First-principles data

WCo2Ge2 (#69) by PBEsol → cell volume V 263.1 Å³, number of formula units Z 4
TaIr3Al2 (P4/mmm) by SOGGA → unit cell volume (Z = 1) 84.05 Å³, volume per atom 14.01 Å³
CdI2-type magnesium dichloride by LDA → unit cell volume (3 atoms) 62.32 Å³
CdSrAsI (#166) by r2SCAN+D3(BJ) → cell volume (hexagonal axes, 24 atoms) 774.2 Å³